Computed values

Compound; Symmetry; Case; Method; Remark; Result
HgZn3S4; P-43m; In substituting for Hg, 1 in 4; r²SCAN+D3(BJ)-ATM+SOC; -; substitution energy 0.34 eV
Fm-3m SrF2(110) on P63/mmc Ti(10-11); -; -; r²SCAN+rVV10; "an idealized interface; this method failed its lab check"; "inverse interface capacitance with frozen ions -1.2 m²/F; added equivalent oxide thickness with frozen ions -0.4 Å"
FeYSr₃O₆; R3̄c, no. 167; -; HSE06; -; "sizes of the largest moments within atomic spheres (Fe) 4.01 μB; sizes of the largest moments within atomic spheres (O) 0.11 μB"
MnGa2F6; C2/c; -; r²SCAN+U; elastically unstable; elastic constant (C46) 9.3 GPa
CeLaS₂F₂; P4mm, no. 99; -; r2SCAN; -; net moment 0.17 μB/atom
MoAlIn₂O₆; R3, no. 146; -; r²SCAN+U; -; "Neel temperature 1.6 K; mean field temperature 4.6 K; Curie Weiss temperature -2.6 K; magnon bandwidth 1.9 meV; fastest magnon speed 0.57 km/s; slowest magnon speed 0.08 km/s"
GeS₂; Fdd2, no. 43; (100) surface, d_slab = 11.9 Å; PBEsol; doubtful: the cells may differ in a second way, such as a distortion that only some of them made, so their differences needn't come from the stated change; surface ionization energy 6.20 eV
Ca2InN; Cmcm; (021) surface, ending in CaIn over N; r2SCAN; -; tensile surface stress averaged over directions 0.6 N/m
Ag₂BaGeTe₃S; P1, no. 1; -; r²SCAN + SOC; The undoped crystal's own electrons and holes change the coefficient by 10 μV/K or more up to 10¹⁹ per cm³ at 600 K and up to 10¹⁹ at 900 K, and the second set's often at heavier doping and lower temperature too. Those values, of which some even have their sign reversed, hang on the gap, and on giving electrons and holes the same relaxation time. r2SCAN usually makes a gap too narrow. HSE06 gives these bands a gap of 0.65 eV; "undoped conductivity over relaxation time (best conducting, 300 K) 0.010 ×10¹⁸ per Ω m s; undoped conductivity over relaxation time (best conducting, 600 K) 0.32 ×10¹⁸ per Ω m s; undoped conductivity over relaxation time (best conducting, 900 K) 1.3 ×10¹⁸ per Ω m s; undoped conductivity over relaxation time (second, 300 K) 0.0070 ×10¹⁸ per Ω m s; undoped conductivity over relaxation time (second, 600 K) 0.23 ×10¹⁸ per Ω m s; undoped conductivity over relaxation time (second, 900 K) 0.93 ×10¹⁸ per Ω m s"
HgMg₃Po₄; P4̄3m, no. 215; -; r²SCAN+rVV10; -; computed band gap 0.64 eV
CuTmS₂; Pnma, no. 62; -; r²SCAN shifted to the HSE06 gap; -; "refractive index at long wavelengths 2.57; electronic permittivity 6.62; refractive index at 589 nm 2.77; birefringence at long wavelengths 0.118; birefringence at 589 nm 0.173; Abbe number 9.7"
ZnNa₆Cl₈; Fm3̄m, no. 225; -; r2SCAN; -; mean electron mass 0.53 m_e